{"formula": "YSc3", "sg": "P6_3/mmc", "xc": "DFT (r2SCAN)", "energy above the convex hull [meV/atom]": 23, "cohesive energy (E_coh) [eV/atom]": 4.03, "N(EF) [per eV per atom]": 0.84, "bare electronic specific heat coefficient γ [mJ/(mol K²)]": 7.92, "ρ_calc [g/cm^3]": 3.43}
{"formula": "MgTi4N5", "sg": "Immm", "xc": "r2SCAN+rVV10, quasi-harmonic to first order, at constant pressure, with the electrons' part, if any", "CP (r²SCAN, T = 300 K) [J/(mol K)]": 187}
{"formula": "CaMg2TeO6", "sg": "R3", "xc": "DFT (r2SCAN)", "S_vib at 50 K [J/(mol K)]": 6, "S_vib at 100 K [J/(mol K)]": 30, "S_vib at 200 K [J/(mol K)]": 99, "S_vib at 298 K [J/(mol K)]": 164, "S_vib at 600 K [J/(mol K)]": 311, "S_vib at 1000 K [J/(mol K)]": 432}
{"formula": "Rh4PdZn5", "sg": "P4/mmm", "xc": "DFT (r2SCAN)", "energy above the convex hull [meV/atom]": 1, "cohesive energy (E_coh) [eV/atom]": 3.81, "N(EF) [per eV per atom]": 0.36, "bare electronic specific heat coefficient γ [mJ/(mol K²)]": 8.5, "ρ_calc [g/cm^3]": 10.47}